Li9WN5 (space group I-4) by DD-RSH-CAM with spin-orbit coupling => computed DD-RSH-CAM E_g(min. direct) − E_g(fundamental) 0.12 eV
HgWAsPSe2 (space group P3m1) by DD-RSH-CAM with spin-orbit coupling => computed DD-RSH-CAM E_g(min. direct) − E_g(fundamental) 0.20 eV